DFT results

With r2SCAN meta-GGA, we obtain for AgPd$_{12}$Y$_3$ [P4/mmm] a mean atoms-in-molecules (AIM) basin volume for Y of 13.1 Å3, a mean atoms-in-molecules (AIM) basin volume for Pd of 17.8 Å3 and a mean atoms-in-molecules (AIM) basin volume for Ag of 15.4 Å3.

Calculations on InMgSc [P6$_3$/mmc] with r2SCAN meta-GGA yield a mean atoms-in-molecules (AIM) basin volume for Sc of 13.8 Å3, a mean atoms-in-molecules (AIM) basin volume for Mg of 8.1 Å3 and a mean atoms-in-molecules (AIM) basin volume for In of 44.3 Å3.

Calculations on YVO$_8$Se$_2$ [Aem2] with r2SCAN meta-GGA yield a mean atoms-in-molecules (AIM) basin volume for Y of 11.9 Å3, a mean atoms-in-molecules (AIM) basin volume for V of 6.7 Å3, a mean atoms-in-molecules (AIM) basin volume for Se of 14.2 Å3 and a mean atoms-in-molecules (AIM) basin volume for O of 13.5 Å3.

With r2SCAN meta-GGA, we obtain for Sr2RhCu2 [Immm] a mean atoms-in-molecules (AIM) basin volume for Sr of 19.9 Å3, a mean atoms-in-molecules (AIM) basin volume for Rh of 29.3 Å3 and a mean atoms-in-molecules (AIM) basin volume for Cu of 20.5 Å3.